Computed values

With r2SCAN+rVV10, we obtain for ordered MgTe0.5Se0.5 (space group I-42d) a directionally averaged linear thermal expansion coefficient α_L at 100 K of 1.0 ppm/K, a directionally averaged linear thermal expansion coefficient α_L at 200 K of 4.5 ppm/K, a directionally averaged linear thermal expansion coefficient α_L at 300 K of 5.5 ppm/K, a directionally averaged linear thermal expansion coefficient α_L at 400 K of 6.0 ppm/K, a directionally averaged linear thermal expansion coefficient α_L at 500 K of 6.2 ppm/K and a directionally averaged linear thermal expansion coefficient α_L at 700 K of 6.4 ppm/K. Calculations on Hf3Ni2Si3 (space group Cmcm) with r2SCAN meta-GGA yield a directionally averaged linear thermal expansion coefficient α_L at 100 K of 4.6 ppm/K, a directionally averaged linear thermal expansion coefficient α_L at 200 K of 7.1 ppm/K, a directionally averaged linear thermal expansion coefficient α_L at 300 K of 8.0 ppm/K, a directionally averaged linear thermal expansion coefficient α_L at 400 K of 8.4 ppm/K, a directionally averaged linear thermal expansion coefficient α_L at 500 K of 8.6 ppm/K and a directionally averaged linear thermal expansion coefficient α_L at 700 K of 8.8 ppm/K. With r2SCAN meta-GGA, we obtain for Ti7VN8 (space group Fm-3m) a directionally averaged linear thermal expansion coefficient α_L at 100 K of 2.3 ppm/K, a directionally averaged linear thermal expansion coefficient α_L at 200 K of 5.3 ppm/K, a directionally averaged linear thermal expansion coefficient α_L at 300 K of 7.0 ppm/K, a directionally averaged linear thermal expansion coefficient α_L at 400 K of 7.9 ppm/K, a directionally averaged linear thermal expansion coefficient α_L at 500 K of 8.4 ppm/K and a directionally averaged linear thermal expansion coefficient α_L at 700 K of 8.8 ppm/K. With r2SCAN meta-GGA, we obtain for ordered Ge0.75Si0.25O2 (space group P3_221) a directionally averaged linear thermal expansion coefficient α_L at 100 K of 3.4 ppm/K, a directionally averaged linear thermal expansion coefficient α_L at 200 K of 6.1 ppm/K, a directionally averaged linear thermal expansion coefficient α_L at 300 K of 7.7 ppm/K, a directionally averaged linear thermal expansion coefficient α_L at 400 K of 8.6 ppm/K, a directionally averaged linear thermal expansion coefficient α_L at 500 K of 9.1 ppm/K and a directionally averaged linear thermal expansion coefficient α_L at 700 K of 9.6 ppm/K. Calculations on MgVO3 (space group Cmcm) with r2SCAN+U yield a directionally averaged linear thermal expansion coefficient α_L at 1000 K of 4.1 ppm/K and a directionally averaged linear thermal expansion coefficient α_L at 1300 K of 4.2 ppm/K. Calculations on SrSc2S4 (space group Pnma) with r2SCAN meta-GGA yield a directionally averaged linear thermal expansion coefficient α_L at 100 K of 6.4 ppm/K, a directionally averaged linear thermal expansion coefficient α_L at 200 K of 10.1 ppm/K, a directionally averaged linear thermal expansion coefficient α_L at 300 K of 11.3 ppm/K, a directionally averaged linear thermal expansion coefficient α_L at 400 K of 11.7 ppm/K, a directionally averaged linear thermal expansion coefficient α_L at 500 K of 11.9 ppm/K and a directionally averaged linear thermal expansion coefficient α_L at 700 K of 12.1 ppm/K. Calculations on inverse spinel MgIn2O4 (space group P4_122) with r2SCAN meta-GGA yield a directionally averaged linear thermal expansion coefficient α_L at 100 K of 1.4 ppm/K, a directionally averaged linear thermal expansion coefficient α_L at 200 K of 4.5 ppm/K, a directionally averaged linear thermal expansion coefficient α_L at 300 K of 6.2 ppm/K, a directionally averaged linear thermal expansion coefficient α_L at 400 K of 7.1 ppm/K, a directionally averaged linear thermal expansion coefficient α_L at 500 K of 7.6 ppm/K and a directionally averaged linear thermal expansion coefficient α_L at 700 K of 8.0 ppm/K. Calculations on Ca2CoWO6 (space group P21/c) with r2SCAN+U yield a directionally averaged linear thermal expansion coefficient α_L at 1000 K of 11.4 ppm/K. Calculations on Ca2Si5N8 (space group Cc) with r2SCAN meta-GGA yield a directionally averaged linear thermal expansion coefficient α_L at 100 K of 0.6 ppm/K, a directionally averaged linear thermal expansion coefficient α_L at 200 K of 1.6 ppm/K, a directionally averaged linear thermal expansion coefficient α_L at 300 K of 2.5 ppm/K, a directionally averaged linear thermal expansion coefficient α_L at 400 K of 3.3 ppm/K, a directionally averaged linear thermal expansion coefficient α_L at 500 K of 3.8 ppm/K and a directionally averaged linear thermal expansion coefficient α_L at 700 K of 4.3 ppm/K.